Calculated properties

Al2Se3 [Pnma]
functional: r2SCAN shifted to the HSE06 gap
onset of direct absorption at 1 per μm: 3.50 eV
calculated onset above band gap: 0.34 eV
onset of direct absorption at 10 per μm: 3.87 eV
direct absorption at 589 nm: 0.00 per μm
efficiency of an ideal solar cell 0.5 μm thick by direct absorption: 1.2 %

Cl8 Ga2 Mn3 [C2/m]
functional: r2SCAN+U+rVV10 shifted to the HSE06 gap
onset of direct absorption at 1 per μm: 4.50 eV
calculated onset above band gap: 0.13 eV
onset of direct absorption at 10 per μm: 4.74 eV
direct absorption at 589 nm: 0.00 per μm
efficiency of an ideal solar cell 0.5 μm thick by direct absorption: 0.0 %

Ca2 Cu1 O6 Te1 [P21/c]
functional: r2SCAN shifted to the HSE06 gap
onset of direct absorption at 1 per μm: 3.29 eV
calculated onset above band gap: 0.14 eV
onset of direct absorption at 10 per μm: 4.61 eV
direct absorption at 589 nm: 0.00 per μm
efficiency of an ideal solar cell 0.5 μm thick by direct absorption: 2.3 %

C16H22CuN4O10 [P-1]
functional: r2SCAN+rVV10 shifted to the HSE06 gap
onset of direct absorption at 1 per μm: 4.02 eV
calculated onset above band gap: 0.12 eV
onset of direct absorption at 10 per μm: 5.03 eV
direct absorption at 589 nm: 0.00 per μm
efficiency of an ideal solar cell 0.5 μm thick by direct absorption: 0.0 %

Br2 Cl1 Sr1 Tl1 [Cmcm]
functional: r2SCAN+rVV10 shifted to the HSE06 gap
onset of direct absorption at 1 per μm: 4.98 eV
calculated onset above band gap: 0.41 eV
onset of direct absorption at 10 per μm: 5.44 eV
direct absorption at 589 nm: 0.00 per μm
efficiency of an ideal solar cell 0.5 μm thick by direct absorption: 0.0 %

CoPtCl6 [C2/c]
functional: r2SCAN+U+rVV10 shifted to the HSE06 gap
onset of direct absorption at 1 per μm: 3.23 eV
calculated onset above band gap: 0.09 eV
onset of direct absorption at 10 per μm: 3.44 eV
direct absorption at 589 nm: 0.00 per μm
efficiency of an ideal solar cell 0.5 μm thick by direct absorption: 2.6 %

Gd(NO3)3·6H2O [P-1]
functional: r2SCAN+rVV10 shifted to the HSE06 gap
onset of direct absorption at 1 per μm: 5.87 eV
calculated onset above band gap: 0.47 eV
onset of direct absorption at 10 per μm: 6.53 eV
direct absorption at 589 nm: 0.00 per μm
efficiency of an ideal solar cell 0.5 μm thick by direct absorption: 0.0 %

RbBr·H2O [Pmma]
functional: r2SCAN+rVV10 shifted to the HSE06 gap
onset of direct absorption at 1 per μm: 5.68 eV
calculated onset above band gap: 0.10 eV
onset of direct absorption at 10 per μm: 6.57 eV
direct absorption at 589 nm: 0.00 per μm
efficiency of an ideal solar cell 0.5 μm thick by direct absorption: 0.0 %

K3 O6 Rb1 Te2 [P321]
functional: r2SCAN shifted to the HSE06 gap
onset of direct absorption at 1 per μm: 4.87 eV
calculated onset above band gap: 0.23 eV
onset of direct absorption at 10 per μm: 4.98 eV
direct absorption at 589 nm: 0.00 per μm
efficiency of an ideal solar cell 0.5 μm thick by direct absorption: 0.0 %

BaFe(PO4)(OH) [P212121]
functional: r2SCAN+U shifted to the HSE06 gap
onset of direct absorption at 1 per μm: 4.50 eV
calculated onset above band gap: 0.34 eV
onset of direct absorption at 10 per μm: 6.20 eV
direct absorption at 589 nm: 0.00 per μm
efficiency of an ideal solar cell 0.5 μm thick by direct absorption: 0.0 %

gallium tantalate [Cmmm]
functional: r2SCAN shifted to the HSE06 gap
onset of direct absorption at 1 per μm: 4.27 eV
calculated onset above band gap: 0.64 eV
onset of direct absorption at 10 per μm: 5.71 eV
direct absorption at 589 nm: 0.00 per μm
efficiency of an ideal solar cell 0.5 μm thick by direct absorption: 0.0 %

C35H24N2O14Rh2 [P-1]
functional: r2SCAN+rVV10 shifted to the HSE06 gap
onset of direct absorption at 1 per μm: 2.82 eV
calculated onset above band gap: 0.00 eV
onset of direct absorption at 10 per μm: 2.82 eV
direct absorption at 589 nm: 0.00 per μm
efficiency of an ideal solar cell 0.5 μm thick by direct absorption: 6.2 %